Simulation summary

Crystal & Symmetry & Case & Functional & Remark & Result \\
\hline
Rb4CaBr6 & R-3c & holes & HSE06 + SOC & The holes are so heavy that they may hop rather than move in bands, which the calculation assumes & Seebeck coefficient at 600 K (doping 1e+18 per cm³) 726 μV/K; Seebeck coefficient at 600 K (doping 1e+19 per cm³) 528 μV/K; Seebeck coefficient at 600 K (doping 1e+20 per cm³) 331 μV/K; Seebeck coefficient at 600 K (doping 1e+21 per cm³) 148 μV/K \\
Ru₆Ta₅W & Immm, orthorhombic & - & r²SCAN & - & volume 15.6 Å³ per atom \\
CPbYb₃ & Pm3̄m, cubic & - & r²SCAN & - & reflectance at 589 nm 37.19 %; refractive index at 589 nm 1.433; extinction coefficient at 589 nm 1.791; refractive index at 193 nm 0.977; extinction coefficient at 193 nm 1.402 \\
D022 tantalum trialuminide & - & biaxial ε∥ = -1%, (001) plane & BEEF-vdW & - & density of states within about 0.2 eV of the Fermi level 0.170 states/eV per atom; mean Fermi velocity 3.331 10⁵ m/s; energy relative to the unstrained cell 3.436 meV/atom; mean in-plane stress, positive in tension -3.456 GPa \\
B₂₀Ni₂₁Sn & Pm3̄m, cubic & - & r²SCAN & - & interband ε2 (3 eV) 8.8; interband ε2 (5 eV) 8.1 \\
BGaIn₂P₂Sb₂ & Pmm2, orthorhombic & - & GGA-PBEsol & - & volume 23.9 Å³ per atom \\
Cs₂KO₃Tl & C2/m, monoclinic & - & r²SCAN+rVV10 & - & nearest neighbours (Tl–O) 2.12 Å; nearest neighbours (K–O) 2.54 Å; nearest neighbours (Cs–O) 2.75 Å \\
(0001)-oriented α-ditantalum carbide surface & P3̄m1, trigonal & - & r²SCAN+rVV10 & - & surface energy 3.44 J/m² \\
(100)-oriented AsFeNb surface & F4̄3m, cubic & spin-restricted & r²SCAN & - & surface energy 2.66 J/m² \\
C20H8F10O4 & P-1 & - & HSE & - & theoretical band gap 3.25 eV \\
(100)-oriented Hf₃N₄Sc surface & Pm3̄m, cubic & ScHfN₂-terminated, with Hf₂N₂ beneath and, on the other side, Hf₂N₂-terminated, with ScHfN₂ beneath & r²SCAN & - & mean surface energy 1.62 J/m²; mean tensile surface stress averaged over directions 3.7 N/m \\
Ge5S2SeTe2 & Cm & (010) surface, 7.9 Å film & WC & doubtful: it includes the strain energy of another functional's geometry & surface energy 0.27 J/m² \\